DFT results

crystal & space group & system & lab value & method & remark & result \\
\hline
SmSF & P4/nmm & - & - & r2SCAN+rVV10 & 4f moments left out & net moment 0.00 μB per atom \\
Sn(100) on YVO4(110) (zircon structure) & - & - & - & r2SCAN+rVV10 & this method failed a lab check: a work of adhesion's change between two substrates & work of separation 0.400 J/m²; work of adhesion (at most twice the metal's surface energy) 0.399 J/m²; contact angle 109 degrees \\
Sc4RuGa & P4/mmm & - & - & r2SCAN meta-GGA & - & nearest neighbours (Sc–Ru) 2.76 Å; nearest neighbours (Sc–Ga) 2.91 Å \\
triclinic TeSe$_{2}$ & P1 & - & - & r2SCAN+rVV10 & - & elastic constant (C11) 27.5 GPa; elastic constant (C12) 21.4 GPa; elastic constant (C13) 9.8 GPa; elastic constant (C22) 73.0 GPa; elastic constant (C23) 24.1 GPa; elastic constant (C33) 23.5 GPa \\
MgHf3N & Pm-3m & (111) surface & - & r2SCAN meta-GGA & - & work function 4.34 eV \\
orthorhombic DyLiO$_{2}$ & Pnma & - & - & r2SCAN meta-GGA & - & electron Frohlich coupling 2.96; electron polaron binding 216 meV; mean longitudinal polar phonon 70 meV \\
GaSe$_{0.75}$Te$_{0.25}$ & P6$_{3}$/mmc & disordered solid solution & - & HSE06 hybrid DFT & - & theoretical band gap 1.68 eV \\
monolayer phosphorene on Zn(0001) & - & - & - & r2SCAN+rVV10 & - & unrelaxed work of separation 0.539 J/m²; spacing 2.959 Å; work function of the contact 4.332 eV; change of vacuum level on adding the sheet 0.037 eV \\
TiPd6In5 & Cmmm & - & - & r2SCAN meta-GGA & - & electrons per atom (filled shells, In 5p) 2.2; band centre from the Fermi level (filled shells, In 5p) -3.73 eV \\
CaMgP2Se6 & R3 & - & - & r2SCAN+rVV10 & - & energy above hull 28 meV/atom; cohesive energy 3.60 eV/atom; density 3.92 g/cm³ \\
4H-SiC & P6$_{3}$mc & B$_{\mathrm{C}}$-H$_{\mathrm{i}}$ complex & - & HSE06 hybrid DFT & shallow levels aren't counted & highest stable charge 0 e; lowest stable charge -2 e \\
monoclinic NiN$_{2}$H$_{6}$Cl$_{2}$ & C2/m & - & - & r2SCAN+U+rVV10 & - & magnon bandwidth 17 meV \\
tetragonal GeSi$_{2}$As$_{4}$ & I$\bar{4}$2m & temperature: 300 K & - & r2SCAN meta-GGA & - & cubic forces at classical thermal displacements percent of harmonic 15; four phonon percent of heat carrying phonons scattering 6; tunnelling percent of conductivity 0.00 \\
NaSb5O8 & P-1 & - & density 5.36 g/cm³ & r2SCAN meta-GGA & - & shear modulus 16.2 GPa; Young's modulus 39.5 GPa; Poisson ratio 0.22; density 5.21 g/cm³; hydrostatic bulk modulus 19.2 GPa; universal anisotropy index 2.4 \\
Ba3Fe2SnO9 & P-3m1 & - & - & r2SCAN meta-GGA & - & mean field temperature 734 K; Curie Weiss temperature 734 K; magnon bandwidth 194 meV \\
triclinic SrAl$_{2}$P$_{4}$O$_{14}$ & P$\bar{1}$ & - & - & r2SCAN shifted to the HSE06 gap & - & refractive index at 589 nm (at 27° from a) 1.62; refractive index at 589 nm (at 40° from c) 1.63; refractive index at 589 nm (at 29° from b) 1.63 \\
orthorhombic SnSi$_{23}$O$_{48}$ & Cmmm & - & - & r2SCAN meta-GGA & - & energy of formation -2.81 eV per atom \\
tetragonal CuAgScY & P4mm & - & - & r2SCAN meta-GGA & - & lattice constant a 3.396 Å; lattice constant c 7.023 Å; density 6.260 g/cm³; mean distance to the nearest neighbour 2.889 Å; shortest distance between two atoms 2.793 Å \\
Hg3BiI3 & Pm & - & - & PET-OMAD-S (machine-learned potential) & - & volume 38.7 Å³ per atom \\
melt-quenched amorphous Bi$_{21.4}$Pb$_{13.3}$Ta$_{5.7}$O$_{59.6}$ & - & - & - & r2SCAN+rVV10 & a learned potential made the glass; this method failed its lab check; its conductivities tend to be low & Allen-Feldman thermal conductivity (600 K) 0.467 W/(m K) \\
rhombohedral TcCe$_{7}$Br$_{12}$ & R$\bar{3}$ & - & - & r2SCAN+U & - & mean Bader charge (Ce) 1.58 e; mean Bader charge (Tc) -2.15 e; mean Bader charge (Br) -0.74 e \\
rhombohedral Sn$_{3}$Zn$_{3}$Ba & R$\bar{3}$m & - & - & r2SCAN meta-GGA & - & field gradient Vzz (Ba) -4.52 ×10²¹ V/m²; field gradient's asymmetry (Ba) 0.00; quadrupole coupling size (Ba) 25.8 MHz; highest NQR line (Ba) 12.9 MHz; field gradient Vzz (Zn) -3.54 ×10²¹ V/m²; field gradient's asymmetry (Zn) 0.65 \\
melt-quenched amorphous GeSeS (atomic ratio Ge:Se:S = 32:44:24) & - & - & - & r2SCAN with HSE06's shift & a learned potential made the glass & refractive index at 1550 nm 2.320 \\
trigonal Cr$_{7}$AlO$_{12}$ & P3 & - & - & r2SCAN+U & - & volume 9.6 Å³ per atom \\
orthorhombic Al$_{6}$P$_{5}$As & C222 & Te$_{\mathrm{As}}$, 1 out of 6 & - & r2SCAN meta-GGA & - & theoretical widest gap near the Fermi level 1.757 eV; theoretical gap between filled and empty levels 0.000 eV \\
wurtzite InP & P63mc & (21-30) surface, ending in InP over InP, from the bulk band edges & InP (F-43m): surface ionisation energy 5.75 eV & r2SCAN+rVV10 & - & surface ionization energy 5.33 eV \\
hexagonal InLaSi & P6$_{3}$/mmc & - & - & DFT (PBEsol) & - & lowest optical phonon at the zone centre (negative if imaginary) -52.84 cm⁻¹ \\
AgHg2AlSe4 & I-42m & - & - & r2SCAN+rVV10 and r2SCAN & - & strongest infrared line 349 cm-1; strongest infrared line's intensity 629 km/mol; total infrared intensity 1870 km/mol; highest polar longitudinal frequency 361 cm-1 \\
C2H6KNO4S2 & P21/c & - & - & r2SCAN + spin-orbit coupling & - & valence spin splitting 0.00 meV; valence spin splitting coefficient α 0.00 eV Å; conduction spin splitting 0.00 meV; conduction spin splitting coefficient α 0.00 eV Å \\
Fe3CoNi & - & (11-20) film, about 7 Å thick & - & DFT (PBEsol) & not the ground state & lattice constant a 4.255 Å; lattice constant b 10.27 Å; mean distance to the nearest neighbour 2.378 Å; height between the outermost atoms 6.377 Å \\
orthorhombic CrNb$_{5}$ & Cmmm & at 5 gigapascals & - & DFT (PBEsol) & - & lowest optical phonon at the zone centre (negative if imaginary) 128.3 cm⁻¹ \\
monoclinic Ta$_{2}$Mg$_{2}$CuO$_{8}$ & C2/c & - & - & r2SCAN meta-GGA & - & energy above hull 65 meV/atom; cohesive energy 6.23 eV/atom; density 6.94 g/cm³; formation energy with spin-orbit coupling -2.693 eV/atom \\